DFT results

r2SCAN+rVV10 run on Br2Cs4O (No. 139) finished: energy above hull = 54 meV/atom, cohesive energy = 2.93 eV/atom, density = 4.04 g/cm³
r²SCAN run on Gd3GaO6 (gadolinium gallium oxide) (No. 36) finished: energy above hull = 0.0 meV/atom, cohesive energy = 6.54 eV/atom, density = 7.64 g/cm³
r²SCAN run on Cs2NaPrF6 (cesium sodium praseodymium fluoride) (No. 225) (remark: 4f levels left out) finished: energy above hull = 23 meV/atom, density = 4.61 g/cm³
r²SCAN run on ordered RuAs1.5P0.5 (No. 6) finished: energy above hull = 12 meV/atom, cohesive energy = 4.60 eV/atom, density = 7.78 g/cm³